cubic AgIF6 (Fm-3m, cubic), Pt dopant on an Ag site, 1 out of 4 by r2SCAN (remark: doubtful) -> net spin moment of the cell 0.390 μB, largest spin moment on one atom 0.035 μB
Ba2In2O5 (Ima2), Zn substituting for In (6-fold site), 1 in 8 by r2SCAN (remark: doubtful: the moment doesn't fit the electron count, so bands are partly filled on this k-mesh) -> net spin moment of the cell 0.667 μB, largest spin moment on one atom 0.109 μB
monoclinic SnI2 (tin(II) iodide) (C2/m, monoclinic), Te dopant on an I site (site 2 of 3), 1 out of 18 by vdW-DF-cx (remark: doubtful: the moment doesn't fit the electron count, so bands are partly filled on this k-mesh) -> net spin moment of the cell 0.706 μB, largest spin moment on one atom 0.179 μB